Simulation summary

r2SCAN+SOC gives tetragonal Ta3ZrW2 (P4/mmm) a volume of the unit cell (Z = 1) of 108.0 Å³.

PBEsol gives trigonal CdHgZn4S6 (P3m1) a volume of the unit cell of 253.6 Å³ and a number of atoms in the cell of 12.

r2SCAN gives tetragonal YAsO4 (I41/amd) a volume of the unit cell (24 atoms) of 263.8 Å³.

PET-OMat-S (machine-learned potential) gives trigonal Ba2NiF6 (P-3m1) a volume of the unit cell (Z = 1) of 134.8 Å³ and a volume per atom of 14.98 Å³.

PBEsol gives MnFeB2 (Pmc21) a volume of the unit cell (Z = 2) of 63.98 Å³ and a volume per atom of 7.997 Å³.

PBEsol+D3 gives Li2AuH5 (I4mm) a volume of the unit cell of 138.6 Å³ and a number of atoms in the cell of 16.

PET-OMat-S (machine-learned potential) gives α-YC2 a volume of the unit cell of 83.77 Å³ and a number of formula units Z of 2.

r2SCAN predicts that tetragonal YZr2N3 (I4/mmm) has a volume of the unit cell of 153.8 Å³, a number of atoms in the cell of 12 and a volume per atom of 12.81 Å³.

MACE-MPA-0 (machine-learned potential) predicts that orthorhombic InGaAlAs3 (Imm2) has a volume of the unit cell (12 atoms) of 305.7 Å³.

PBEsol predicts that delafossite LaCuO2 has a volume of the unit cell (hexagonal axes) of 212.3 Å³ and a number of atoms in the cell of 12.

r2SCAN+rVV10 gives brownmillerite-type Sr2Co2O5 (Ima2) a volume of the unit cell of 472.7 Å³ and a number of formula units Z of 4.

HSEsol gives rock salt NaI a volume of the unit cell of 262.6 Å³ and a number of atoms in the cell of 8.

r2SCAN+rVV10 gives trigonal Ba2La2O5 (P-3m1) a volume of the unit cell of 174.4 Å³ and a number of atoms in the cell of 9.

r2SCAN predicts that W3Co3N (Fd-3m) has a volume of the unit cell (112 atoms) of 1331 Å³.

r2SCAN predicts that monoclinic NaLiHfO3 (C2/c) has a volume of the unit cell of 267.8 Å³ and a number of atoms in the cell of 24.

rMS-RPBEl gives trigonal CoNiCu (P3m1) a volume of the unit cell of 33.00 Å³, a number of formula units Z of 1 and a volume per atom of 11.00 Å³.

r2SCAN+rVV10 gives NbVO4F2 (P1) a volume of the unit cell (Z = 3) of 303.1 Å³ and a volume per atom of 12.63 Å³.

PBEsol gives ZnGa3Al4 (Imm2) a volume of the unit cell (16 atoms) of 270.9 Å³.

PET-MAD-S 1.6 (machine-learned potential) predicts that Ga5P3Sb2 (R3m) has a volume of the unit cell (hexagonal axes) of 704.9 Å³ and a number of formula units Z of 3.

PET-OMat-S (machine-learned potential) predicts that Al5WCo4 (P4/mmm) has a volume of the unit cell (10 atoms) of 123.5 Å³.

r2SCAN predicts that orthorhombic WCoSi (Ama2) has a volume of the unit cell of 286.8 Å³ and a number of atoms in the cell of 24.

HSE06+D3(BJ) gives monoclinic CdN2F2 (C2/m) a volume of the unit cell (10 atoms) of 163.9 Å³.

LDA gives B32 LiGa a volume of the unit cell of 224.1 Å³ and a number of atoms in the cell of 16.

HSE06 predicts that tetragonal In2S3 (I41md) has a volume of the unit cell of 624.2 Å³, a number of formula units Z of 4 and a volume per atom of 31.21 Å³.

PET-OMat-S (machine-learned potential) predicts that hexagonal MnAs (P63/mmc) has a volume of the unit cell (4 atoms) of 63.28 Å³ and a volume per atom of 15.82 Å³.

r2SCAN predicts that Ge4SeTe3 (P4/mmm) has a volume of the unit cell of 205.3 Å³ and a number of atoms in the cell of 8.

LDA gives AgCdCl3 (C2/m) a volume of the unit cell (20 atoms) of 456.5 Å³.

PBEsol gives YbPd3Pt2 (Cmmm) a volume of the unit cell of 207.5 Å³, a number of atoms in the cell of 12 and a volume per atom of 17.29 Å³.

r2SCAN+U predicts that triclinic Na2CeCrF8 (P-1) has a volume of the unit cell (12 atoms) of 164.9 Å³.

PBEsol predicts that La4Zn2Al (R-3m) has a volume of the unit cell (hexagonal axes, 21 atoms) of 575.1 Å³.

PBEsol predicts that In (Im-3m) has a volume of the unit cell of 51.52 Å³ and a number of atoms in the cell of 2.

r2SCAN gives tetragonal Ti2RuIr (P4/mmm) a volume of the unit cell (4 atoms) of 58.52 Å³.